Task: estimate the r²SCAN+rVV10 with HSE06 band edges result for a MoSSe/WTeS van der Waals heterostructure.
Answer: CBO (MoSSe relative to WTeS) 0.713 eV

Q: What does r²SCAN+rVV10 with HSE06 band edges give for a PtSe2/MgPSe3 van der Waals heterostructure?
A: The CBO (PtSe2 relative to MgPSe3) is -0.507 eV.